Calculated properties

Task: estimate the PBEsol result for AuCu2GeTe4 in Ama2.
Answer: unit-cell volume (Z = 4) 866.2 Å³

Task: estimate the MACE-MPA-0 (machine-learned potential) result for CuGeLa in #187.
Answer: cell volume (3 atoms) 67.60 Å³

Task: estimate the r2SCAN result for MnCoAl2 in R-3m.
Answer: cell volume (hexagonal axes) 158.5 Å³ and number of atoms in the cell 12

Task: estimate the r2SCAN result for CaCdCu4Si2Te8 in #38.
Answer: volume of the conventional unit cell 924.5 Å³ and number of atoms in the cell 32

Task: estimate the PBEsol result for Fe in #225 (remark: doubtful).
Answer: cell volume 39.37 Å³, number of atoms in the cell 4 and volume per atom 9.842 Å³

Task: estimate the optPBE-vdW result for CaRh2Sn2 in #69.
Answer: unit cell volume (20 atoms) 446.2 Å³ and volume per atom 22.31 Å³

Q: What does PBE give for zinc-blende GaSb in F-43m?
A: The cell volume V (8 atoms) is 240.3 Å³ and the volume per atom is 30.03 Å³.

Task: estimate the HSE06+D3 result for Cl2CrO2 in #4.
Answer: cell volume (10 atoms) 230.9 Å³ and volume per atom 23.09 Å³

Q: What does optPBE-vdW give for Mg2Al3GaO8 in Cm?
A: The unit cell volume is 253.1 Å³, the number of formula units Z is 2 and the volume per atom is 9.039 Å³.

Q: What does PBEsol give for Ni in #223?
A: The unit cell volume is 85.02 Å³ and the number of atoms in the cell is 8.

Q: What does PBE give for InCuH2O2 in P-4m2?
A: The unit cell volume is 67.94 Å³ and the number of atoms in the cell is 6.

Q: What does OFR2 give for PbYZr in #129?
A: The volume of the conventional unit cell (Z = 2) is 157.0 Å³.

Q: What does r2SCAN give for Cs2HO3P in #62?
A: The cell volume V is 584.4 Å³, the number of atoms in the cell is 28 and the volume per atom is 20.87 Å³.

Q: What does PET-OMat-S (machine-learned potential) give for wurtzite Si0.5Ge0.5?
A: The cell volume V (4 atoms) is 87.79 Å³.

Q: What does SevenNet-0 (machine-learned potential) give for AlInN3Sc in #156?
A: The volume of the conventional unit cell (Z = 1) is 66.50 Å³.

Q: What does PBE give for CaHfP4Pd4 in #12?
A: The conventional cell volume is 337.9 Å³ and the number of formula units Z is 2.